K3Rh2IrO6 [C2/m] / DFT-r2SCAN / unit cell volume: 304.1 Å³ / number of formula units Z: 2
antifluorite Li2S [Fm-3m] / DFT-PBEsol / unit cell volume: 180.8 Å³ / number of formula units Z: 4
KAsSe2 [Cc] / r2SCAN+D4 / unit cell volume (Z = 8): 987.5 Å³
rhombohedral Sr<sub>4</sub>BaO<sub>5</sub> [R-3m, no. 166] / r2SCAN+U / unit cell volume (hexagonal axes): 538.5 Å³ / number of formula units Z: 3